First-principles data

crystal & symmetry & case & theory & remark & Seebeck coefficient (1e+18 cm⁻³ doping, 900 K) [uV/K] & Seebeck coefficient (1e+19 cm⁻³ doping, 900 K) [uV/K] & Seebeck coefficient (1e+20 cm⁻³ doping, 900 K) [uV/K] & Seebeck coefficient (1e+21 cm⁻³ doping, 900 K) [uV/K] \\
\hline
Ag2GeTeO6 & R3, rhombohedral & p-type transport & r²SCAN+SOC & The undoped crystal's own electrons and holes change the coefficient by 10 μV/K or more up to 10¹⁸ per cm³ at 600 K and up to 10¹⁹ at 900 K, and the second set's often at heavier doping and lower temperature too. Those values, of which some even have their sign reversed, hang on the gap, and on giving electrons and holes the same relaxation time. r2SCAN usually makes a gap too narrow. HSE06 gives these bands a gap of 1.97 eV & -270 & 439 & 440 & 243 \\